DFT results

With r2SCAN+rVV10, we obtain for monoclinic Li2YScTe4 (lithium yttrium scandium telluride) [#10] an electric field gradient Vzz at Y of -0.61 ×10²¹ V/m², an Y-site field-gradient asymmetry parameter of 0.19, an electric field gradient Vzz at Sc of -0.45 ×10²¹ V/m², a Sc-site field-gradient asymmetry parameter of 0.27, a magnitude of the Sc quadrupole coupling constant of 2.40 MHz and a highest Sc NQR frequency of 0.511 MHz. With r2SCAN, we obtain for tetragonal Li4SeS [#123] an energy separation ΔE to the next valence band of 0.00 eV. With r2SCAN+SOC, we obtain for orthorhombic Sc2TeSe2 [#71] (remark: The undoped crystal's own electrons and holes change the coefficient by 10 μV/K or more up to 10¹⁸ per cm³ at 900 K, and the second set's often at heavier doping and lower temperature too. Those values hang on the gap, and on giving electrons and holes the same relaxation time. r2SCAN usually makes a gap too narrow. HSE06 gives these bands a gap of 1.16 eV) a 600 K conductivity-to-relaxation-time ratio (undoped) of 0.0030 ×10¹⁸ per Ω m s and a 900 K conductivity-to-relaxation-time ratio (undoped) of 0.068 ×10¹⁸ per Ω m s. With rVV10, we obtain for a neutral selenium-on-platinum antisite (Se_Pt) (site 4 of 4) in triclinic Pt4SSe5Te2 [#1] (24 atoms per supercell, pure elements as reference) an E_form of 1.54 eV. Calculations on interstitial tantalum (Ta_i) in ZnTe (zinc telluride) with r2SCAN+rVV10 with HSE06 band edges yield a (2+/1+) thermodynamic transition level above the valence band edge of 1.25 eV, a (2+/1+) thermodynamic transition level below the conduction band edge of 1.07 eV, a (1+/0) thermodynamic transition level above the valence band edge of 1.75 eV, a donor ionization energy (1+/0) of 0.57 eV, an acceptor ionization energy (0/1-) of 2.22 eV and a (0/1-) thermodynamic transition level below the conduction band edge of 0.10 eV. With r2SCAN, we obtain for the (10-11) surface of FeRh4Si2 [R-3m] (ending in Rh over Si, Rh and Fe) a local moment on the rhodium atoms nearest the surface of 0.57 μB and a local moment on the iron atoms nearest the surface of 3.28 μB. With HSE06, we obtain for a (1 1 0)-oriented surface of orthorhombic Sr2Al2O5 (strontium aluminum oxide) [#46] (top layer a half-occupied layer of Al, then SrO, from the bulk band edges) an E_vac − E_VBM of 4.60 eV. Calculations on a (1 0 1)-oriented surface of tetragonal LaZn2Al2 intermetallic [#139] (top layer a half-occupied layer of La, then Al) with r2SCAN yield a mean in-plane tensile surface stress of 0.9 N/m.